Crystal; Space group; Case; Method; Remark; Solution enthalpy referenced to the pure solute element [eV]
Cr₃Ge; Pm3̄n, No. 223; dilute-limit As incorporation; r²SCAN; "it replaces Ge; with a chemical potential of -0.03 eV for the replaced atom"; 0.12